First-principles data

At the r2SCANh level, Cs$_{2}$LuGaO$_{4}$ (space group P6$_{3}$mc, No. 186) shows a unit cell volume of 362.6 Å³ and a number of atoms in the cell of 16.
At the PBEsol level, Ti$_{6}$InBi (space group Amm2, No. 38) shows a unit cell volume of 285.0 Å³ and a number of formula units Z of 2.
At the r2SCAN level, AlInS$_{2}$ (space group R$\bar{3}$m, No. 166) shows a unit cell volume (hexagonal axes) of 244.8 Å³, a number of formula units Z of 3 and a volume per atom of 20.40 Å³.
At the r2SCAN level, K$_{4}$TlF$_{5}$ (space group Immm, No. 71) shows a unit cell volume of 387.8 Å³ and a number of atoms in the cell of 20.
According to r2SCAN, Hf$_{3}$Ni$_{2}$Cu$_{4}$ (space group P$\bar{6}$2m, No. 189) has a unit cell volume (Z = 1) of 131.1 Å³.
At the PET-OMat-S (machine-learned potential) level, MnCrB$_{4}$ (space group P6/mmm, No. 191) shows a unit cell volume of 90.72 Å³ and a number of atoms in the cell of 12.
At the PET-OMat-S (machine-learned potential) level, SrTa$_{2}$Pt$_{2}$ (space group I4/mmm, No. 139) shows a unit cell volume (10 atoms) of 224.4 Å³.
According to PET-OMAD-S (machine-learned potential), YInN$_{2}$ (space group P4/mmm, No. 123) has a unit cell volume of 54.24 Å³ and a number of atoms in the cell of 4.
At the r2SCAN+U level, BiCu$_{6}$O$_{8}$ (space group Fm$\bar{3}$m, No. 225) shows a unit cell volume (60 atoms) of 811.8 Å³.
According to LAK, HfNbSi$_{2}$C$_{4}$ (space group P3m1, No. 156) has a unit cell volume of 103.2 Å³ and a number of formula units Z of 1.
According to r2SCAN, Ca$_{2}$Pt$_{3}$AlGe$_{4}$ (space group P$\bar{4}$m2, No. 115) has a unit cell volume (Z = 1) of 187.9 Å³.
According to PBEsol, MoPt$_{2}$Au$_{2}$ (space group P$\bar{3}$m1, No. 164) has a unit cell volume of 79.25 Å³ and a number of formula units Z of 1.